Computed values

Cd2Ba2As2O in #139
functional: DFT (PBEsol)
cell volume V: 350.0 Å³
number of atoms in the cell: 14

Ru2Ag3NiIr in #8
functional: SevenNet-l3i5 (machine-learned potential)
unit cell volume: 213.8 Å³
number of formula units Z: 2

Al2In3PSb4 in #8
functional: PET-OMat-S+D3(BJ) (machine-learned potential)
volume of the conventional unit cell: 603.1 Å³
number of formula units Z: 2
volume per atom: 30.16 Å³

TaBiK2O6 in #65
functional: DFT (r2SCAN)
cell volume: 540.4 Å³
number of atoms in the cell: 40
volume per atom: 13.51 Å³

ordered In0.5Ga0.5Sb in #8
functional: DFT (PBE)
unit-cell volume (16 atoms): 531.2 Å³

HfCu2BaSe4 in #23
functional: DFT (r2SCAN)
conventional cell volume (16 atoms): 434.9 Å³

SrTiNiAs2 in I-4m2
functional: hybrid DFT (HSE06)
cell volume (10 atoms): 202.4 Å³

Heusler Pd2MnGe
functional: DFT (r2SCAN)
volume of the unit cell: 236.8 Å³
number of atoms in the cell: 16

Ga2InLuO6 in #146
functional: MACE-MPA-0 (machine-learned potential)
cell volume (hexagonal axes, Z = 3): 349.4 Å³

K4Cu3O5B in #11
functional: r2SCAN+U
unit-cell volume: 470.9 Å³
number of formula units Z: 2
volume per atom: 18.11 Å³

AlGaInAs3 in #156
functional: GFN1-xTB (tight binding)
unit-cell volume: 286.9 Å³
number of atoms in the cell: 12

ScInAl2As4 in P3m1
functional: DFT (LDA)
unit cell volume: 397.4 Å³
number of formula units Z: 2
volume per atom: 24.83 Å³

PdCs2P2 in #63
functional: r2SCAN+rVV10
conventional cell volume (20 atoms): 622.4 Å³

Si
functional: r2SCAN-L
unit cell volume: 159.8 Å³
number of atoms in the cell: 8

Cu3SbS3 in #62
functional: HSE06+D3
volume of the conventional unit cell: 485.5 Å³
number of formula units Z: 4
volume per atom: 17.34 Å³

MnKSe2 in #119
functional: PET-OMat-S (machine-learned potential)
volume of the unit cell: 215.6 Å³
number of formula units Z: 2

KNp2Te6 in Immm
functional: MACE-MPA-0 (machine-learned potential)
unit-cell volume (18 atoms): 620.4 Å³
volume per atom: 34.47 Å³

CuAgBaS2 in #67
functional: BEEF-vdW
cell volume (20 atoms): 457.7 Å³

Sc2SbTe in P63/mmc
functional: r2SCAN+rVV10
unit cell volume: 201.9 Å³
number of atoms in the cell: 8
volume per atom: 25.24 Å³

Mn5Cl8 in #164
functional: r2SCAN+U+rVV10
volume of the unit cell (Z = 1): 296.9 Å³

Zr4Ge3Si5 in #38
functional: DFT (r2SCAN)
volume of the conventional unit cell: 415.7 Å³
number of formula units Z: 2
volume per atom: 17.32 Å³

ilmenite TiCoO3
functional: rigid-ion Morse (force field)
unit cell volume (hexagonal axes, Z = 6): 318.0 Å³

ScIn7Ge7O24(CO4) in P1
functional: DFT (r2SCAN)
unit-cell volume: 547.4 Å³
number of atoms in the cell: 44
volume per atom: 12.44 Å³

CdZn3O4 in P-4m2
functional: MACE-MPA-0 (machine-learned potential)
unit cell volume: 107.6 Å³
number of formula units Z: 1

AgSrBaSb in #216
functional: PET-MAD-S 1.6 (machine-learned potential)
volume of the conventional unit cell (Z = 4): 540.9 Å³

YIrSn in P-62m
functional: r2SCAN+rVV10
unit cell volume (9 atoms): 187.6 Å³
volume per atom: 20.84 Å³

Li3Bi in Pm-3n
functional: DFT (PBE)
volume of the unit cell (8 atoms): 154.9 Å³

MnPoO3 in #62
functional: DFT (r2SCAN)
cell volume (20 atoms): 258.2 Å³

B8 BaO
functional: DFT (r2SCAN)
unit-cell volume: 82.17 Å³
number of atoms in the cell: 4

LiCl in P63/mmc
functional: DFT (PBE)
unit cell volume (Z = 2): 80.36 Å³
volume per atom: 20.09 Å³

alpha-quartz SiO2 in #154
functional: DFT (PBEsol)
conventional cell volume: 116.2 Å³
number of atoms in the cell: 9

RhRb2Te3O12 in #166
functional: DFT (r2SCAN)
unit cell volume (hexagonal axes, Z = 3): 775.4 Å³